When Fe₅O₆ in C2/m is calculated with r²SCAN+U, the unit cell volume is 235.6 Å³ and the number of formula units Z is 2. We ran r²SCAN on CuF₄Li in I4/mcm and found that its unit cell volume (Z = 4) is 250.6 Å³. When Sr2SnTe3 in C2/m is calculated with r²SCAN, the unit cell volume (Z = 2) is 434.5 Å³. We ran r²SCAN+D3(BJ) on HfNbPtS6 in P3m1 and found that its unit cell volume is 181.3 Å³ and its number of atoms in the cell is 9. When pyrite-type PtP2 in Pa-3 is calculated with MS-PBEl, the unit cell volume is 185.6 Å³ and the number of formula units Z is 4. When InO₄ScZn in R3m is calculated with PET-OMAD-S (machine-learned potential), the unit cell volume (hexagonal axes) is 263.5 Å³ and the number of formula units Z is 3. When Ba₂BiCoO₅ in Pbcm is calculated with r²SCAN+U, the unit cell volume (Z = 4) is 585.7 Å³. When CdIn₂P₄Sn in I-42m is calculated with r²SCAN+rVV10, the unit cell volume (Z = 2) is 405.6 Å³. When zinc telluride in P6₃mc is calculated with MACE-MPA-0 (machine-learned potential), the unit cell volume (Z = 4) is 239.1 Å³. When CoNi in P-3m1 is calculated with EAM (force field), the unit cell volume is 44.18 Å³ and the number of formula units Z is 2. We ran HSE06 on N₃NaSi₂ in Cmc2₁ and found that its unit cell volume is 252.5 Å³ and its number of atoms in the cell is 24. We ran r²SCAN+rVV10 on N₆W₅ in P6₃/mcm and found that its unit cell volume (Z = 2) is 229.9 Å³. We ran PBEsol on Be₄SeTe₄Zn in Imm2 and found that its unit cell volume (Z = 2) is 442.5 Å³. When Ni8AgBe3Si4 in Pm-3m is calculated with r²SCAN, the unit cell volume (Z = 1) is 167.2 Å³. When MnO₆Sr₂W in I4/m is calculated with r²SCAN (remark: not the ground state), the unit cell volume (Z = 2) is 256.9 Å³. When C₄H₈ClF₂NO₂ in P2₁/c is calculated with r²SCAN+rVV10, the unit cell volume is 645.1 Å³, the number of formula units Z is 4 and the volume per atom is 8.960 Å³.